Calculated properties

* ZrCuGe in Pnma: PET-OMat-S (machine-learned potential) unit cell volume (12 atoms) 196.2 Å³, volume per atom 16.35 Å³
* Hf2Zr2N3 in R3m: PBE unit cell volume (hexagonal axes) 286.5 Å³, number of atoms in the cell 21